With r2SCAN meta-GGA, we obtain for PbHfGeO5 in C2/c a unit cell volume (Z = 4) of 456.0 Å³.